Calculated properties

Nb<sub>9</sub>Mo<sub>7</sub> intermetallic (Pm-3m, No. 221), Hf at the Nb position (Hf<sub>Nb</sub>) (next to 7 Mo and 1 Nb), 1 of 18 replaced by MACE-MPA-0 (machine-learned potential) => ΔE<sub>sub</sub> 0.30 eV
Sc5Sb4Se (Immm) by r2SCAN meta-GGA => Fermi-level density of states g(E<sub>F</sub>) in the presence of SOC 0.27 per eV per atom